Calculated properties

Ba2Pd4AuGa3 [P-4m2] | r²SCAN | average volume per atom 21.6 Å3/atom
K2(NH3)H2 [Cm] | r²SCAN+rVV10 | average electron effective mass 1.30 m₀
Na2In(001) slab [C2221], top layer Na, then Na, Na and In and, on the other side, top layer Na, then Na and In | r²SCAN | average surface formation energy 0.39 J/m^2 | azimuthally averaged mean surface stress (tensile > 0) 0.4 N/m
NbCrB4 [Immm] | r²SCAN | average QTAIM charge of Nb 1.49 e | average QTAIM charge of Cr 1.09 e | average QTAIM charge of B -0.65 e
Y2Cu5Zn5 [Pmmm] | r²SCAN | electron occupation of the 4d subshell per yttrium atom 2.6 | occupied Y 4d band center relative to the Fermi level -2.20 eV | electron occupation of the 3d subshell per copper atom 9.8 | occupied Cu 3d band center relative to the Fermi level -3.24 eV | electron occupation of the 3d subshell per zinc atom 10 | occupied Zn 3d band center relative to the Fermi level -7.47 eV
Co5Ge [P-3m1], at 2.5 GPa | MACE-MPA-0 (machine-learned potential) | average volume per atom 11.3 Å3/atom
Sr3PbNiO6 [R-3c] | r²SCAN+U and HSE06 | frequency of the most intense IR-active phonon 338 cm⁻¹ | IR intensity of the most intense mode 1500 km/mol | sum of IR intensities 6363 km/mol | highest polar longitudinal optical phonon frequency 535 cm⁻¹
MgP2 [Cmce], at 600 K | r²SCAN | frequency below which phonons contribute 50% of κ_L 68 cm⁻¹ | frequency below which phonons contribute 90% of κ_L 180 cm⁻¹
Ag3Sb(010) slab [Pmmn], top layer half a layer of AgSb, then 2 Ag | r²SCAN | mean tensile surface stress (τ_11 + τ_22)/2 1.3 N/m
Ca2ScHfAs4 [P2/m] | r²SCAN | Fermi-level DOS projected onto Ca 3d orbitals (per eV per Ca atom) 0.13 | Fermi-level DOS projected onto Sc 3d orbitals (per eV per Sc atom) 0.14 | Fermi-level DOS projected onto Hf 5d orbitals (per eV per Hf atom) 0.14 | Fermi-level DOS projected onto As 4s orbitals (per eV per As atom) 0.004 | Fermi-level DOS projected onto As 4p orbitals (per eV per As atom) 0.40
Ti2AlB6 [P6/mmm] | r²SCAN | average volume per atom 8.5 Å3/atom
Ta0.25Ho0.75B2 [P6/mmm], chemically disordered alloy | r²SCAN | heat of formation -0.73 eV per atom
Sc5Mg4Co2 [Pbam] | r²SCAN | calculated E_gap 0.00 eV
SrPd6Bi4 [P-6m2] | r²SCAN | calculated fundamental gap including spin–orbit effects 0.00 eV
CuSb6O8(SO4)2 [P-1] | r²SCAN+rVV10 | elastic stiffness constant C45 -4.3 GPa | elastic stiffness constant C46 1.4 GPa | elastic stiffness constant C56 -9.5 GPa
BSi2P [I-42d] | PET-OMAD-S (machine-learned potential) | isotropic shear modulus μ (Hill approximation) 83.99 GPa | E_VRH 203.7 GPa | c11 203.4 GPa | c12 77.07 GPa | c13 76.26 GPa | c33 198.1 GPa